Computed values

Calculations on Ba2NiIrSi2 (P-4m2) with r²SCAN+rVV10 yield a wavelength of the dip in reflectivity of 450 nm and a reflectance R(λ$_{dip}$) of 32 %.